Simulation summary

AlB$_6$As$_7$ in R3 was studied in DFT-r2SCAN, where its cell volume (hexagonal axes, 42 atoms) equals 625.6 Å³ and its volume per atom equals 14.89 Å³.

Within DFT-HSE06, MgAg$_2$GeS$_4$ in I$\bar{4}$ is found to have a cell volume of 361.4 Å³ and a number of formula units Z of 2.

B$_6$N$_5$P in P$\bar{6}$2m was studied in GFN1-xTB (tight binding), where its cell volume equals 118.3 Å³, its number of formula units Z equals 1 and its volume per atom equals 9.861 Å³.

Within DFT-r2SCAN, Ti$_2$RhNi in P4/mmm is found to have a cell volume (4 atoms) of 56.06 Å³.

Fe$_2$PtPdNi$_8$ in P2/m was studied in PET-OMat-S (machine-learned potential), where its cell volume equals 141.7 Å³ and its number of atoms in the cell equals 12.

WSnSe4 in P-6m2 was studied in vdW-DF-cx, where its cell volume (Z = 1) equals 136.0 Å³ and its volume per atom equals 22.67 Å³.

ordered Cs$_{0.5}$Rb$_{0.5}$AgBr$_2$ in P4/mmm was studied in r2SCAN+rVV10, where its cell volume equals 266.2 Å³ and its number of atoms in the cell equals 8.

RbNa2Au3Bi2 in P-3m1 was studied in r2SCAN+rVV10, where its cell volume equals 261.8 Å³, its number of atoms in the cell equals 8 and its volume per atom equals 32.72 Å³.

Within MACE-MPA-0 (machine-learned potential), Hf$_2$WIrO$_8$ in Cmm2 is found to have a cell volume of 292.8 Å³, a number of formula units Z of 2 and a volume per atom of 12.20 Å³.

Within r2SCAN+U, AcGaNpO$_6$ in P312 is found to have a cell volume of 134.7 Å³ and a number of atoms in the cell of 9.

In$_2$Se$_3$ in R3m was studied in r2SCANh, where its cell volume (hexagonal axes, Z = 3) equals 422.4 Å³.

CaAgF3 in R3c was studied in SevenNet-l3i5 (machine-learned potential), where its cell volume (hexagonal axes, 30 atoms) equals 491.7 Å³.